Ti7Cu (I4/mmm) | DFT-r2SCAN | cell volume: 263.6 Å³ | number of atoms in the cell: 16
Mg2Si2P2SbAs (#1) | MACE-MPA-0+D3(BJ) (machine-learned potential) | cell volume: 184.0 Å³ | number of atoms in the cell: 8 | volume per atom: 23.00 Å³